PET-OMat-S (machine-learned potential) gives orthorhombic CaPd2AsP3 [Imm2, no. 44] ((001) plane strained biaxially by +2.4%) a lowest Γ-point phonon frequency excluding acoustic modes (imaginary reported as negative) of 45.28 1/cm.

hybrid DFT (HSE06) predicts that rhombohedral Mg2Cu3P [R-3m, no. 166] (at the lattice parameters of Mg2Cu3As) has a lowest Γ-point phonon frequency excluding acoustic modes (imaginary reported as negative) of 82.33 1/cm.

N12 predicts that tetragonal TaVPd2Si4 [P4/mmm, no. 123] has a lowest Γ-point phonon frequency excluding acoustic modes (imaginary reported as negative) of 60.06 1/cm.

DFT (r2SCAN) gives monoclinic Cu2HfTe3 [P2_1/m, no. 11] a lowest Γ-point phonon frequency excluding acoustic modes (imaginary reported as negative) of 23.96 1/cm.

DFT (r2SCAN) predicts that monoclinic Sc4SbTe4 [C2/m, no. 12] (-2% uniaxial deformation along [001]) has a lowest Γ-point phonon frequency excluding acoustic modes (imaginary reported as negative) of 65.42 1/cm.

PET-OMat-S (machine-learned potential) predicts that tetragonal Sr3Hf2Se7 [I4/mmm, no. 139] has a lowest Γ-point phonon frequency excluding acoustic modes (imaginary reported as negative) of -58.07 1/cm.

SevenNet-0 (machine-learned potential) gives ZnSiN2 [I-42d] a lowest Γ-point phonon frequency excluding acoustic modes (imaginary reported as negative) of 172.0 1/cm.

PET-OMat-S (machine-learned potential) gives Y6AlGaN2 [Fm-3m] a lowest Γ-point phonon frequency excluding acoustic modes (imaginary reported as negative) of 48.83 1/cm.

PET-OMat-S (machine-learned potential) predicts that tetragonal LiAgIn2S4 [I-4, no. 82] has a lowest Γ-point phonon frequency excluding acoustic modes (imaginary reported as negative) of 50.68 1/cm.

PET-MAD-S 1.6 (machine-learned potential) predicts that tetragonal CdPbAs2 [I-42d, no. 122] has a lowest Γ-point phonon frequency excluding acoustic modes (imaginary reported as negative) of 39.79 1/cm.

HISS gives gamma-TiAl (-1% uniaxial deformation along [001]) a lowest Γ-point phonon frequency excluding acoustic modes (imaginary reported as negative) of 292.6 1/cm.

PET-MAD-S 1.6 (machine-learned potential) predicts that Mo2CuRh [P4/mmm] has a lowest Γ-point phonon frequency excluding acoustic modes (imaginary reported as negative) of 126.1 1/cm.

DFT-PBEsol predicts that MgHg2Se2Te [Imm2] has a lowest Γ-point phonon frequency excluding acoustic modes (imaginary reported as negative) of 23.39 1/cm.

PET-MAD-S 1.6 (machine-learned potential) gives tetragonal RbLi2F3 [I4/mmm, no. 139] a lowest Γ-point phonon frequency excluding acoustic modes (imaginary reported as negative) of 114.0 1/cm.

DFT-PBEsol predicts that monoclinic Zr2CrMn2Fe [C2/m, no. 12] (remark: doubtful) has a lowest Γ-point phonon frequency excluding acoustic modes (imaginary reported as negative) of 156.6 1/cm.

rVV10 gives triclinic W2SSe3 [P-1, no. 2] a lowest Γ-point phonon frequency excluding acoustic modes (imaginary reported as negative) of 94.62 1/cm.

DFT-PBEsol gives tetragonal Ti2LiSb3 [P-4m2, no. 115] a lowest Γ-point phonon frequency excluding acoustic modes (imaginary reported as negative) of 74.12 1/cm, a ρ_ph(300 K) in the ab plane of 68.67 micro-ohm cm, a ρ_ph(300 K) along c of 108.8 micro-ohm cm, an electron-phonon interaction constant lambda of 0.429 and an electron MFP at room temperature of 2.949 nm.

DFT (r2SCAN) gives rhombohedral Al5As2Sb3 [R3m, no. 160] a lowest Γ-point phonon frequency excluding acoustic modes (imaginary reported as negative) of 42.15 1/cm.

DFT (r2SCAN) gives AgCd2InO4 [I-42m] (on the lattice of AgZn2InO4) a lowest Γ-point phonon frequency excluding acoustic modes (imaginary reported as negative) of -91.41 1/cm.

DFT (r2SCAN) predicts that rhombohedral La2ZnTiO6 [R-3, no. 148] has a lowest Γ-point phonon frequency excluding acoustic modes (imaginary reported as negative) of -30.35 1/cm, a mean clamped-ion dielectric constant of 5.177, a n_∞ (orientational average) of 2.275 and a refractive index difference n_e − n_o of -0.076.

MACE-MPA-0 (machine-learned potential) predicts that TaCuAl [Imma] has a lowest Γ-point phonon frequency excluding acoustic modes (imaginary reported as negative) of 94.99 1/cm.

DFT-PBEsol predicts that tetragonal Rh4TiAl5 [P4/mmm, no. 123] has a lowest Γ-point phonon frequency excluding acoustic modes (imaginary reported as negative) of 77.71 1/cm, a ρ_ph(300 K) in the ab plane of 15.08 micro-ohm cm, a ρ_ph(300 K) along c of 17.83 micro-ohm cm, an electron-phonon interaction constant lambda of 0.193 and an electron MFP at room temperature of 17.32 nm.

DFT (r2SCAN) predicts that rhombohedral Mo3N2 [R-3m, no. 166] has a lowest Γ-point phonon frequency excluding acoustic modes (imaginary reported as negative) of 110.6 1/cm.

DFT-PBEsol gives trigonal SrLaPd2As2 [P-3m1, no. 164] a lowest Γ-point phonon frequency excluding acoustic modes (imaginary reported as negative) of 73.12 1/cm.